Computed values

| Formula | Space group | Case | Method | Net spin moment (charge 0) [μB] | Net spin moment (charge -1) [μB] | Net spin moment (charge -2) [μB] | Net spin moment (charge -3) [μB] |
|---|---|---|---|---|---|---|---|
| beta-Ga2O3 | C2/m | Li on Ga's site next to Zn on Ga's site | hybrid DFT (HSE06) | 1 | 0 | 1 | 0 |